Simulation summary

[AFQMC on cohesion (against r²SCAN+rVV10)] cubic cadmium selenide (space group F-43m): change in cohesive energy on going from DFT to auxiliary-field QMC = -0.14 eV per atom
[r2SCAN] ZrTa5C5 (space group C2/m): elastic stiffness constant C11 = 552 GPa, elastic stiffness constant C12 = 125 GPa, elastic stiffness constant C13 = 189 GPa, elastic stiffness constant C22 = 595 GPa, elastic stiffness constant C23 = 122 GPa, elastic stiffness constant C33 = 554 GPa
[r2SCAN] CuAg4Ga7 (space group P-3m1): bare Drude plasma energy = 7.47 eV, lowest unscreened intraband plasma energy over electric-field directions = 5.86 eV, lowest plasmon energy = 12.15 eV, plasmonic quality factor −ε1/ε2 at 633 nm = 1.2, solar absorptivity of the opaque material = 17 %, daylight transmittance of a 10 nm film = 15 %
[PBEsol] ScCuSi (space group P6_3/mmc), ε_biax = -0.8% in the (0001) plane: electronic DOS in a window of about ±0.2 eV centered on the Fermi energy = 0.466 states/eV per atom, strain energy = 1.733 meV per atom, average of the two in-plane principal stresses (tension taken as positive) = -2.145 GPa